DFT results

formula, space group, method, f-ion valence in the Hubbard-I approximation, valence-band-to-f charge-transfer energy in the Hubbard-I approximation [eV]
U4Os7Si6, Im-3m, "the Hubbard-I limit (on PBEsol, with multiplets scaled as the lanthanides' are)", 4, 1.0